Computed values

r²SCAN + SOC predicts that AuBiSeS (R3m) (remark: The undoped crystal's own electrons and holes change the coefficient by 10 μV/K or more up to 10¹⁹ per cm³ at 600 K and up to 10²⁰ at 900 K, and the second set's often at heavier doping and lower temperature too. Those values, of which some even have their sign reversed, hang on the gap, and on giving electrons and holes the same relaxation time. r2SCAN usually makes a gap too narrow. HSE06 gives these bands a gap of 0.71 eV) has an intrinsic Seebeck coefficient along the a axis at 300 K of -462 μV K⁻¹, an intrinsic Seebeck coefficient along the a axis at 600 K of -243 μV K⁻¹, an intrinsic Seebeck coefficient along the a axis at 900 K of -174 μV K⁻¹, a Seebeck coefficient S_c of the undoped material at 300 K of 521 μV K⁻¹, a Seebeck coefficient S_c of the undoped material at 600 K of 429 μV K⁻¹ and a Seebeck coefficient S_c of the undoped material at 900 K of 400 μV K⁻¹.
r²SCAN + SOC predicts that InAgGeTe₄ (I-4) (remark: The undoped crystal's own electrons and holes change the coefficient by 10 μV/K or more up to 10¹⁸ per cm³ at 900 K, and the second set's often at heavier doping and lower temperature too. Those values hang on the gap, and on giving electrons and holes the same relaxation time. r2SCAN usually makes a gap too narrow. HSE06 gives these bands a gap of 1.10 eV) has an intrinsic thermopower at 600 K of 74 μV K⁻¹ and an intrinsic thermopower at 900 K of 81 μV K⁻¹.
r²SCAN + SOC predicts that YSb₃S₆ (P2₁/m) (remark: The undoped crystal's own electrons and holes change the coefficient by 10 μV/K or more up to 10¹⁸ per cm³ at 900 K, and the second set's often at heavier doping and lower temperature too. Those values hang on the gap, and on giving electrons and holes the same relaxation time. r2SCAN usually makes a gap too narrow. HSE06 gives these bands a gap of 1.49 eV) has an intrinsic thermopower at 600 K of -279 μV K⁻¹ and an intrinsic thermopower at 900 K of -194 μV K⁻¹.
r²SCAN + SOC predicts that SnCsSe₃ (P-1) (remark: The undoped crystal's own electrons and holes change the coefficient by 10 μV/K or more up to 10¹⁸ per cm³ at 900 K, and the second set's often at heavier doping and lower temperature too. Those values hang on the gap, and on giving electrons and holes the same relaxation time. r2SCAN usually makes a gap too narrow. HSE06 gives these bands a gap of 1.89 eV) has an undoped Seebeck coefficient along the best-conducting direction at 900 K of -703 μV K⁻¹, a thermopower S at 900 K (undoped, direction of second-highest electrical conductivity) of -508 μV K⁻¹ and a Seebeck coeff. (intrinsic, 3rd most conductive direction, 900 K) of -42 μV K⁻¹.
r²SCAN + SOC predicts that ordered Ga₀.₂Al₀.₈P (Imm2) has an intrinsic thermopower at 900 K of -262 μV K⁻¹.
HSE06 + SOC gives stannite HgCu₂SiTe₄ (I-42m) an intrinsic thermopower at 600 K of -248 μV K⁻¹ and an intrinsic thermopower at 900 K of -182 μV K⁻¹.
r²SCAN + SOC predicts that dibismuth tritelluride (C2/m) (remark: The undoped crystal's own electrons and holes change the coefficient by 10 μV/K or more up to 10¹⁹ per cm³ at 300 K, up to 10²⁰ at 600 K and up to 10²⁰ at 900 K, and the second set's often at heavier doping and lower temperature too. Those values, of which some even have their sign reversed, hang on the gap, and on giving electrons and holes the same relaxation time. r2SCAN usually makes a gap too narrow. HSE06 gives these bands a gap of 0.13 eV) has an intrinsic thermopower at 300 K of -53 μV K⁻¹, an intrinsic thermopower at 600 K of -36 μV K⁻¹ and an intrinsic thermopower at 900 K of -22 μV K⁻¹.
r²SCAN + SOC gives TiIn₃Y₃S₈ (R-3m) (remark: The undoped crystal's own electrons and holes change the coefficient by 10 μV/K or more up to 10¹⁹ per cm³ at 300 K, up to 10¹⁹ at 600 K and up to 10²⁰ at 900 K, and the second set's often at heavier doping and lower temperature too. Those values hang on the gap, and on giving electrons and holes the same relaxation time. r2SCAN usually makes a gap too narrow. HSE06 gives these bands a gap of 0.30 eV) an intrinsic Seebeck coefficient along the a axis at 300 K of -39 μV K⁻¹, an intrinsic Seebeck coefficient along the a axis at 600 K of -21 μV K⁻¹, an intrinsic Seebeck coefficient along the a axis at 900 K of 7 μV K⁻¹, a Seebeck coefficient S_c of the undoped material at 300 K of 148 μV K⁻¹, a Seebeck coefficient S_c of the undoped material at 600 K of 136 μV K⁻¹ and a Seebeck coefficient S_c of the undoped material at 900 K of 123 μV K⁻¹.
HSE06 + SOC gives Ag₂S₃ (Fdd2) an intrinsic thermopower at 900 K of 225 μV K⁻¹.
r²SCAN + SOC gives MgZrN2 (R-3m) an intrinsic thermopower at 900 K of -391 μV K⁻¹.
r²SCAN + SOC predicts that arsenic (Cmce) (remark: The undoped crystal's own electrons and holes change the coefficient by 10 μV/K or more up to 10¹⁹ per cm³ at 300 K, up to 10¹⁹ at 600 K and up to 10²⁰ at 900 K, and the second set's often at heavier doping and lower temperature too. Those values, of which some even have their sign reversed, hang on the gap, and on giving electrons and holes the same relaxation time. r2SCAN usually makes a gap too narrow. HSE06 gives these bands a gap of 0.28 eV) has an intrinsic Seebeck coefficient along the a axis at 300 K of 80 μV K⁻¹, an intrinsic Seebeck coefficient along the a axis at 600 K of 73 μV K⁻¹, an intrinsic Seebeck coefficient along the a axis at 900 K of 48 μV K⁻¹, an undoped thermopower at 300 K with ∇T along b of -158 μV K⁻¹, an undoped thermopower at 600 K with ∇T along b of -152 μV K⁻¹ and an undoped thermopower at 900 K with ∇T along b of -154 μV K⁻¹.
HSE06 + SOC predicts that zinc tin diphosphide (P-4m2) has an intrinsic Seebeck coefficient along the a axis at 600 K of -500 μV K⁻¹, an intrinsic Seebeck coefficient along the a axis at 900 K of -314 μV K⁻¹, a Seebeck coefficient S_c of the undoped material at 600 K of -411 μV K⁻¹ and a Seebeck coefficient S_c of the undoped material at 900 K of -199 μV K⁻¹.
r²SCAN + SOC gives BaAu2SnSeS3 (P1) (remark: The undoped crystal's own electrons and holes change the coefficient by 10 μV/K or more up to 10¹⁸ per cm³ at 900 K, and the second set's often at heavier doping and lower temperature too. Those values hang on the gap, and on giving electrons and holes the same relaxation time. r2SCAN usually makes a gap too narrow. HSE06 gives these bands a gap of 1.42 eV) an undoped Seebeck coefficient along the best-conducting direction at 600 K of 203 μV K⁻¹, an undoped Seebeck coefficient along the best-conducting direction at 900 K of 242 μV K⁻¹, a thermopower S at 600 K (undoped, direction of second-highest electrical conductivity) of -465 μV K⁻¹, a thermopower S at 900 K (undoped, direction of second-highest electrical conductivity) of 51 μV K⁻¹, a Seebeck coeff. (intrinsic, 3rd most conductive direction, 600 K) of -180 μV K⁻¹ and a Seebeck coeff. (intrinsic, 3rd most conductive direction, 900 K) of -363 μV K⁻¹.
r²SCAN + SOC predicts that SrZnSi (P63/mmc) (remark: The undoped crystal's own electrons and holes change the coefficient by 10 μV/K or more up to 10²⁰ per cm³ at 300 K, up to 10²⁰ at 600 K and up to 10²¹ at 900 K, and the second set's often at heavier doping and lower temperature too. Those values, of which some even have their sign reversed, hang on the overlap, and on giving electrons and holes the same relaxation time. r2SCAN can close a real gap. HSE06 gives these bands no gap) has a Seebeck coefficient S_c of the undoped material at 600 K of -84 μV K⁻¹ and a Seebeck coefficient S_c of the undoped material at 900 K of -110 μV K⁻¹.
r²SCAN + SOC predicts that Cu2AuSbS4 (I-42m) (remark: The undoped crystal's own electrons and holes change the coefficient by 10 μV/K or more up to 10²⁰ per cm³ at 300 K, up to 10²⁰ at 600 K and up to 10²¹ at 900 K, and the second set's often at heavier doping and lower temperature too. Those values hang on the overlap, and on giving electrons and holes the same relaxation time. r2SCAN can close a real gap. HSE06 gives these bands a gap of 0.34 eV) has an intrinsic Seebeck coefficient along the a axis at 300 K of -4 μV K⁻¹, an intrinsic Seebeck coefficient along the a axis at 600 K of -3 μV K⁻¹, an intrinsic Seebeck coefficient along the a axis at 900 K of 11 μV K⁻¹, a Seebeck coefficient S_c of the undoped material at 300 K of 13 μV K⁻¹, a Seebeck coefficient S_c of the undoped material at 600 K of 29 μV K⁻¹ and a Seebeck coefficient S_c of the undoped material at 900 K of 54 μV K⁻¹.
r²SCAN + SOC predicts that Bi₃Ba₄SbO₁₂ (C2/m) (remark: The undoped crystal's own electrons and holes change the coefficient by 10 μV/K or more up to 10¹⁸ per cm³ at 900 K, and the second set's often at heavier doping and lower temperature too. Those values hang on the gap, and on giving electrons and holes the same relaxation time. r2SCAN usually makes a gap too narrow. HSE06 gives these bands a gap of 1.33 eV) has an intrinsic thermopower at 600 K of -80 μV K⁻¹ and an intrinsic thermopower at 900 K of -1 μV K⁻¹.